DFT results

Ba-Ag-Pb-Ga compound BaAgPbGa2 in Imm2
functional: SCAN
density of states within about 0.2 eV of the Fermi level: 0.406 states/eV per atom

niobium silicide NbSi in Pnma
functional: LDA
density of states within about 0.2 eV of the Fermi level: 0.573 states/eV per atom